DFT results

We ran derived from VASP (r2SCAN), and from the RPA on the lowest face (on RPBE's orbitals, with r2SCAN's relaxation) on CsCl-type LuCd (Pm-3m, #221) and found that its shear modulus–atomic spacing product normalised to the RPA surface energy γ_RPA is 8.17.
We ran r2SCAN with HSE06 band edges on an As_Se center in monoclinic aluminum selenide (Al2Se3) (Cc, #9) (crystallographic site 4a located at 0.36, 0.41, 0.12) (remark: further charges may be stable) and found that its zero-phonon line for electron capture in charge state 0 is 1.96 eV, its dFC (electron capture, initial charge state 0) is 0.56 eV, its mean energy of the phonons coupled to electron capture by a center of charge 0 is 32 meV, its S (Huang–Rhys, lower bound) for e⁻ capture at q = 0 is 17.5, its classical barrier for nonradiative electron capture in the 0 charge state is 0.89 eV and its photoluminescence peak energy for radiative recombination of a conduction-band electron with the defect in charge state 0 is 1.41 eV.
We ran r2SCAN+rVV10 on rhombohedral InTi4Te8 (R-3m, #166) and found that its mean Bader charge on indium atoms is 0.72 e, its mean Bader charge on titanium atoms is 1.47 e and its mean Bader charge on tellurium atoms is -0.83 e.
We ran r²SCAN on tetragonal Ni7ZnP2 (I4/mmm, #139) (remark: metallic, and in good metals electrons carry most of the heat) and found that its Pugh's ratio B/G is 2.40, its vl is 6.28 km s⁻¹, its shear-wave speed cs is 3.25 km s⁻¹, its average acoustic velocity is 3.64 km s⁻¹, its ΘD is 481 K and its minimum lattice thermal conductivity is 1.4 W/m·K.